At the r2SCAN meta-GGA level, Nb$_5$Hf in Cmmm shows a principal EFG component V$_{zz}$ at the Hf site of 2.77 ×10²¹ V/m², a hafnium electric field gradient (EFG) asymmetry parameter of 0.02, a magnitude of e²qQ/h at the Hf site of 226 MHz and a highest NQR transition frequency for Hf of 48.3 MHz.

At the r2SCAN+U level, Pu$_2$HgLiO$_8$ in Cmmm shows a principal EFG component V$_{zz}$ at the Li site of -0.25 ×10²¹ V/m², a lithium electric field gradient (EFG) asymmetry parameter of 0.45, a magnitude of e²qQ/h at the Li site of 0.246 MHz and a highest NQR transition frequency for Li of 0.127 MHz.

According to r2SCAN meta-GGA, Ga$_5$CoLa$_3$ in P$\bar{6}$2m has a principal EFG component V$_{zz}$ at the La site of 7.51 ×10²¹ V/m², a lanthanum electric field gradient (EFG) asymmetry parameter of 0.47, a magnitude of e²qQ/h at the La site of 37.4 MHz, a highest NQR transition frequency for La of 7.83 MHz, a principal EFG component V$_{zz}$ at the Co site of 1.88 ×10²¹ V/m² and a cobalt electric field gradient (EFG) asymmetry parameter of 0.00.

At the r2SCAN meta-GGA level, GaIn$_4$Ag in I4/mcm shows a principal EFG component V$_{zz}$ at the Ga site of 2.12 ×10²¹ V/m², a gallium electric field gradient (EFG) asymmetry parameter of 0.00, a magnitude of e²qQ/h at the Ga site of 8.75 MHz and a highest NQR transition frequency for Ga of 4.38 MHz.

At the r2SCAN+U level, UInCsBr$_6$ in P$\bar{3}$1c shows a principal EFG component V$_{zz}$ at the Cs site of 0.84 ×10²¹ V/m², a cesium electric field gradient (EFG) asymmetry parameter of 0.00, a magnitude of e²qQ/h at the Cs site of 0.070 MHz, a highest NQR transition frequency for Cs of 0.015 MHz, a principal EFG component V$_{zz}$ at the In site of 1.47 ×10²¹ V/m² and an indium electric field gradient (EFG) asymmetry parameter of 0.00.

At the r2SCAN meta-GGA level, Ga$_3$ZnAg$_4$Ca$_2$ in P$\bar{4}$m2 shows a principal EFG component V$_{zz}$ at the Ca site of 1.06 ×10²¹ V/m², a calcium electric field gradient (EFG) asymmetry parameter of 0.14, a magnitude of e²qQ/h at the Ca site of 1.05 MHz and a highest NQR transition frequency for Ca of 0.224 MHz.

According to r2SCAN meta-GGA, SrFeRuAs2 in I-4m2 has a principal EFG component V$_{zz}$ at the Ru site of 2.33 ×10²¹ V/m², a ruthenium electric field gradient (EFG) asymmetry parameter of 0.07, a magnitude of e²qQ/h at the Ru site of 25.9 MHz, a highest NQR transition frequency for Ru of 7.76 MHz, a principal EFG component V$_{zz}$ at the As site of -1.94 ×10²¹ V/m² and an arsenic electric field gradient (EFG) asymmetry parameter of 0.01.

At the r2SCAN meta-GGA level, Al$_5$Ga$_2$Mg$_4$ in P2/m shows a principal EFG component V$_{zz}$ at the Ga site of 4.64 ×10²¹ V/m², a gallium electric field gradient (EFG) asymmetry parameter of 0.13, a magnitude of e²qQ/h at the Ga site of 19.2 MHz and a highest NQR transition frequency for Ga of 9.63 MHz.

At the r2SCAN+rVV10 level, HfSnBr6 in P-31c shows a principal EFG component V$_{zz}$ at the Br site of -16.1 ×10²¹ V/m², a bromine electric field gradient (EFG) asymmetry parameter of 0.34, a magnitude of e²qQ/h at the Br site of 120 MHz and a highest NQR transition frequency for Br of 61.1 MHz.

At the r2SCAN meta-GGA level, AlIr$_3$Zr$_2$ in P6$_3$/mmc shows a principal EFG component V$_{zz}$ at the Zr site of 3.00 ×10²¹ V/m², a zirconium electric field gradient (EFG) asymmetry parameter of 0.00, a magnitude of e²qQ/h at the Zr site of 12.8 MHz, a highest NQR transition frequency for Zr of 3.83 MHz, a principal EFG component V$_{zz}$ at the Al site of -2.73 ×10²¹ V/m² and an aluminum electric field gradient (EFG) asymmetry parameter of 0.00.

According to r2SCAN+rVV10, cubic Fr2AgBiI6 in Fm-3m has a principal EFG component V$_{zz}$ at the Fr site of 0.00 ×10²¹ V/m², a principal EFG component V$_{zz}$ at the Ag site of 0.00 ×10²¹ V/m², a principal EFG component V$_{zz}$ at the Bi site of 0.00 ×10²¹ V/m², a principal EFG component V$_{zz}$ at the I site of 46.2 ×10²¹ V/m², an iodine electric field gradient (EFG) asymmetry parameter of 0.00 and a magnitude of e²qQ/h at the I site of 769 MHz.

According to r2SCAN meta-GGA, KPF$_6$ in R$\bar{3}$ has a principal EFG component V$_{zz}$ at the F site of 19.2 ×10²¹ V/m² and a fluorine electric field gradient (EFG) asymmetry parameter of 0.08.

According to r2SCAN meta-GGA, NiTi$_4$C$_2$ in Cmcm has a principal EFG component V$_{zz}$ at the Ni site of -6.82 ×10²¹ V/m², a nickel electric field gradient (EFG) asymmetry parameter of 0.18, a magnitude of e²qQ/h at the Ni site of 26.7 MHz, a highest NQR transition frequency for Ni of 13.4 MHz, a principal EFG component V$_{zz}$ at the C site of -0.24 ×10²¹ V/m² and a carbon electric field gradient (EFG) asymmetry parameter of 0.82.

According to r2SCAN meta-GGA, InNa$_4$SbO$_6$ in C2 has a principal EFG component V$_{zz}$ at the In site of 5.28 ×10²¹ V/m², an indium electric field gradient (EFG) asymmetry parameter of 0.09, a magnitude of e²qQ/h at the In site of 98.5 MHz, a highest NQR transition frequency for In of 16.4 MHz, a principal EFG component V$_{zz}$ at the Sb site of -2.08 ×10²¹ V/m² and an antimony electric field gradient (EFG) asymmetry parameter of 0.66.

According to r2SCAN meta-GGA, SnAlBa in Pnma has a principal EFG component V$_{zz}$ at the Ba site of 2.90 ×10²¹ V/m², a barium electric field gradient (EFG) asymmetry parameter of 0.29, a magnitude of e²qQ/h at the Ba site of 16.6 MHz, a highest NQR transition frequency for Ba of 8.41 MHz, a principal EFG component V$_{zz}$ at the Al site of 1.13 ×10²¹ V/m² and an aluminum electric field gradient (EFG) asymmetry parameter of 0.40.

At the r2SCAN+U level, NiSrF$_4$ in Cmcm shows a principal EFG component V$_{zz}$ at the Sr site of 8.08 ×10²¹ V/m², a strontium electric field gradient (EFG) asymmetry parameter of 0.59, a magnitude of e²qQ/h at the Sr site of 59.6 MHz, a highest NQR transition frequency for Sr of 9.64 MHz, a principal EFG component V$_{zz}$ at the Ni site of 3.15 ×10²¹ V/m² and a nickel electric field gradient (EFG) asymmetry parameter of 0.09.